First-principles data

* Al₂CaGe₂ (P-3m1), (10-11) surface plane, Al termination above Ge: r²SCAN tensile surface stress τ averaged over in-plane directions 0.5 N/m
* Li2Be2PAs (P4mm): PET-OMat-S (machine-learned potential) arithmetic mean of the Voigt and Reuss shear moduli 44.94 GPa, Hill-averaged Young's modulus 106.8 GPa, elastic tensor component C11 156.3 GPa, elastic tensor component C12 2.02 GPa, elastic tensor component C13 20.96 GPa, elastic tensor component C33 115.9 GPa
* iron tetraphosphide (FeP₄) (C222₁): r2SCAN+rVV10 ΔHf -0.35 eV atom⁻¹
* amorphous La56Si44 oxynitride with 30% N: a learned potential mass density 5.061 g cm⁻³, atomic number density ρ0 67.204 atoms/nm³, mean cationic coordination number 5.720
* magnesium oxide (MgO), Vac_Mg-Vac_Mg: PBE0 (remark: v_Mg–v_Mg(0) can rearrange into a lower defect; the host may rearrange around v_Mg–v_Mg(0)) complex binding energy (energy cost of separating the pair) for (Vac_Mg-Vac_Mg)× formed from Vac_Mg× + Vac_Mg× 1.21 eV
* Ag₂BaSn₂ (I4/mmm), isolated Nb solute atom: r²SCAN (remark: it replaces Ag) dissolution enthalpy under solute-saturated conditions 1.28 eV, volume change of the host lattice 3.0 Å³ per solute atom
* LaHBrI (P63mc): HSE06+D3 calculated minimum vertical band gap 4.516 eV
* hafnium silicate (HfSiO₄) (I4₁/amd), Zr_Si defect: DD-RSH-CAM E(0/-) - E_VBM 7.70 eV, E_CBM - E(0/-) 1.22 eV, E(-/2-) - E_VBM 7.72 eV, E_CBM - E(-/2-) 1.19 eV
* LaRu2Sn2 (I4/mmm): r²SCAN B0 110 GPa
* Cl₂Se₂Y (C2/m): r2SCAN with spin–orbit coupling spin-orbit-induced spin splitting in the valence band 0.00 meV, coefficient α of the SOC-induced valence-band spin splitting 0.00 eV Å, conduction-band spin splitting 0.00 meV, k-linear conduction-band spin-splitting coefficient 0.00 eV Å
* CsK4Pd3F12 (Im-3): r²SCAN quadrupole asymmetry parameter for fluorine 0.05
* Ti2Rh5As (Pbam): r²SCAN interband contribution to ε2 at 3 eV 35, interband contribution to ε2 at 5 eV 10